PBEsol+DMFT predicts that CaNi2In2 (C2/m) has an electronic heat capacity coefficient γ of 8.825 mJ/(mol K²).

PBEsol+DMFT predicts that trigonal Hf2Ti4CN5 (P3m1, trigonal) has an electronic heat capacity coefficient γ of 10.79 mJ/(mol K²).

PBEsol+DMFT predicts that orthorhombic TiW2NbSi4 (Pmm2, orthorhombic) has an electronic heat capacity coefficient γ of 9.000 mJ/(mol K²).

PBEsol+DMFT predicts that the (10-10) surface of Co2NiGa3 (P-3m1) (7.0 Å film) has an electronic heat capacity coefficient γ of 10.938 mJ/(mol K²).

PBEsol+DMFT predicts that cubic ordered Hf0.25Zr0.75CoPdIn (P-43m, cubic) (cell parameters taken from HfZr3Co4Ni4In4) has an electronic heat capacity coefficient γ of 17.044 mJ/(mol K²).

r2SCAN+rVV10 predicts that Cd3Te2Se (Cc) has a vibrational entropy (50 K) of 60.0 J/(mol K), a vibrational entropy (100 K) of 128.4 J/(mol K), a vibrational entropy (200 K) of 219.6 J/(mol K), a vibrational entropy (298 K) of 277.2 J/(mol K), a vibrational entropy (600 K) of 380.4 J/(mol K) and a vibrational entropy (1000 K) of 456.0 J/(mol K).

r²SCAN predicts that orthorhombic YNi6Ga6 (Immm, orthorhombic) has an energy above hull of 8 meV/atom, a cohesive energy of 4.25 eV/atom, a states at Fermi level of 0.56 per eV per atom, an unenhanced Sommerfeld coefficient of 17.3 mJ/(mol K²) and a density of 8.19 g/cm³.

r2SCAN+rVV10 gives a-Si0.213C0.787:H (11 at.% H, 2.460 g/cc) (remark: a learned potential made the glass) a vibrational entropy at 300 K of 0.909 k_B per atom and a zero-point energy of 156 meV/atom.

r²SCAN predicts that orthorhombic Ni2GaGe2 (Pmmn, orthorhombic) has an energy above hull of 100 meV/atom, a cohesive energy of 4.16 eV/atom, a states at Fermi level of 0.29 per eV per atom, an unenhanced Sommerfeld coefficient of 3.45 mJ/(mol K²) and a density of 7.93 g/cm³.

r²SCAN predicts that monoclinic RbPbMoO5 (C2/c, monoclinic) has an energy above hull of 79 meV/atom, a cohesive energy of 4.76 eV/atom, a states at Fermi level of 0.06 per eV per atom, an unenhanced Sommerfeld coefficient of 1.20 mJ/(mol K²), a density of 5.16 g/cm³ and a formation energy with spin-orbit coupling of -1.800 eV/atom.

r²SCAN predicts that tetragonal RbLaSi(CN2)4 (I-4, tetragonal) has an isochoric heat capacity (50 K) of 74 J/(mol K), an isochoric heat capacity (100 K) of 132 J/(mol K), an isochoric heat capacity (200 K) of 198 J/(mol K), an isochoric heat capacity (298 K) of 240 J/(mol K), an isochoric heat capacity (600 K) of 304 J/(mol K) and an isochoric heat capacity (1000 K) of 339 J/(mol K).

r²SCAN predicts that orthorhombic Ca3Rh2Ge2 (Pbcm, orthorhombic) has an energy above hull of 0.0 meV/atom, a cohesive energy of 4.36 eV/atom, a states at Fermi level of 0.35 per eV per atom, an unenhanced Sommerfeld coefficient of 5.74 mJ/(mol K²) and a density of 5.21 g/cm³.

r²SCAN gives orthorhombic Ti5PdZn4 (Pmmm, orthorhombic) an energy above hull of 16 meV/atom, a cohesive energy of 3.66 eV/atom, a states at Fermi level of 0.57 per eV per atom, an unenhanced Sommerfeld coefficient of 13.4 mJ/(mol K²) and a density of 6.56 g/cm³.

r²SCAN predicts that orthorhombic Ca2NiRhZn (Imm2, orthorhombic) has an energy above hull of 0.0 meV/atom, a cohesive energy of 3.51 eV/atom, a states at Fermi level of 0.42 per eV per atom, an unenhanced Sommerfeld coefficient of 4.95 mJ/(mol K²) and a density of 5.24 g/cm³.

r2SCAN, harmonic predicts that tetragonal Y2BC2 (I4/mmm, tetragonal) has a ratio of the lowest phonon gap's upper edge to its lower (1 if there is no gap) by r2SCAN of 1.31, a zero-point energy by r2SCAN of 74.4 meV per atom and a vibrational entropy at 298 K by r2SCAN of 95.0 J/(mol K).

r²SCAN predicts that orthorhombic Fe5CuAl6 (Cmmm, orthorhombic) has an energy above hull of 21 meV/atom, a cohesive energy of 4.29 eV/atom, a states at Fermi level of 0.28 per eV per atom, an unenhanced Sommerfeld coefficient of 7.8 mJ/(mol K²) and a density of 5.48 g/cm³.

r²SCAN gives tetragonal LaMg2PtSn (I4mm, tetragonal) an energy above hull of 36 meV/atom, a cohesive energy of 4.04 eV/atom, a states at Fermi level of 0.42 per eV per atom, an unenhanced Sommerfeld coefficient of 4.90 mJ/(mol K²), a density of 6.96 g/cm³ and a formation energy with spin-orbit coupling of -0.767 eV/atom.

PBEsol+DMFT predicts that tetragonal MnFeAuAl3 (I4/mmm, tetragonal) has an electronic heat capacity coefficient γ of 43.902 mJ/(mol K²).

PBEsol+DMFT gives cubic TaTi2 (Fd-3m, cubic) an electronic heat capacity coefficient γ of 23.295 mJ/(mol K²).

PBEsol+DMFT at 600 K with a fixed double counting gives MgTi2CN2 (P-3m1) (double counting: fixed, bands: pbesol, kelvin: 600) a magnetic ions' share of the states at the poorer edge of the gap by DMFT, taken as 0 if there is no gap or a wide band sets it of 0.00 % and an electronic heat capacity coefficient by DMFT of 1.2 mJ/(mol K²).

r²SCAN predicts that Mn5As4 (Cmc21) has an energy above hull of 22 meV/atom, a cohesive energy of 3.48 eV/atom, a states at Fermi level of 0.35 per eV per atom, an unenhanced Sommerfeld coefficient of 7.38 mJ/(mol K²) and a density of 6.13 g/cm³.

PBEsol+DMFT gives hexagonal W2MoCrN4 (P-62m, hexagonal) an electronic heat capacity coefficient γ of 16.768 mJ/(mol K²).

r2SCAN+U gives NiV(BO3)2 (P-1) an isochoric heat capacity (50 K) of 9 J/(mol K), an isochoric heat capacity (100 K) of 44 J/(mol K), an isochoric heat capacity (200 K) of 111 J/(mol K), an isochoric heat capacity (298 K) of 153 J/(mol K), an isochoric heat capacity (600 K) of 211 J/(mol K) and an isochoric heat capacity (1000 K) of 233 J/(mol K).

r2SCAN+rVV10 gives monoclinic Cs3Sr2UTe6 (C2/m, monoclinic) an isochoric heat capacity (50 K) of 190 J/(mol K), an isochoric heat capacity (100 K) of 263 J/(mol K), an isochoric heat capacity (200 K) of 289 J/(mol K), an isochoric heat capacity (298 K) of 295 J/(mol K), an isochoric heat capacity (600 K) of 298 J/(mol K) and an isochoric heat capacity (1000 K) of 299 J/(mol K).